Simulation summary

vdW-DF-C09 run on L12 Pt3In (space group Pm-3m), -1.5% biaxial strain in the (001) plane, other dimensions held finished: density of states within about 0.2 eV of the Fermi level = 0.722 states/eV per atom, mean Fermi velocity = 4.068 10⁵ m/s, energy relative to the unstrained cell = 11.62 meV/atom, mean in-plane stress, positive in tension = -8.160 GPa
r2SCAN+U run on MnWO3F3 (space group P1) finished: density = 5.45 g/cm³
HSE (33% exact exchange) defect energies in mass action run on GaAs doped to 10^17.85 cm⁻³ with zinc, grown at 720 °C in 10^−1 bar of hydrogen with the anion chemical potential a fraction 0.5 of the way from the anion-poor to the anion-rich limit, and subsequently annealed at 400 °C (remark: in holes, at the solubility limit) finished: log10 of the doping limit per cm³ = 19.77
r²SCAN run on lithium hydroxide, sheet finished: lattice constant a = 3.528 Å, height between the outermost atoms = 3.590 Å
r²SCAN run on Ra3BaN4H4 (space group I4mm) finished: formation energy = -0.63 eV/atom
PET-MAD-S 1.6 (machine-learned potential) run on Sc2AlGa3As6 (space group P31m) finished: bulk modulus = 63 GPa
r2SCAN+rVV10 run on rhombohedral KMg₄AsP₂ (space group #166) finished: density = 2.40 g/cm³, energy above competing phases = 36 meV/atom, cohesive energy = 3.08 eV/atom
r²SCAN run on tetragonal LiGe (space group #141) finished: share of sunlight that a flat surface absorbs = 38 %, plasmonic quality −ε1/ε2 at 633 nm = 0.00, reflectance at 633 nm = 56 %, transmittance of daylight through a film 10 nm thick = 17 %, contrast of the reflectance between polarisations at 633 nm = 11 points, ratio of the second-greatest to the greatest of the three principal plasma energies = 1
r²SCAN run on orthorhombic Mn₃B₄ (space group #71) finished: largest atomic moment = 2.45 μB, magnetisation = 1.44 T, size of the spin polarisation at Fermi level = 14 %, lead of parallel spins over the best other order = 34 meV per magnetic atom; vs measured: ordered moment 2.92 μB (powder, for Mn, Mn at 2(c) site, neutron diffraction)
DFT-LDA run on tetragonal RhCuAl₂ (space group #123) finished: density of states within about 0.2 eV of the Fermi level = 0.294 states/eV per atom, mean Fermi velocity = 7.160 10⁵ m/s
HSE run on monoclinic LiBeN (space group #14) finished: net magnetic moment = 0.00 μB/atom
r2SCAN, of the electrons alone, at long wavelengths run on TiO2-II (space group Pbcn) finished: refractive index = 2.587, birefringence = 0.251; vs measured: TiO2 (phase not stated): refractive index 2.71 (polymorph); TiO2 (rutile, P42/mnm): size of the birefringence 0.287 (at 589 nm)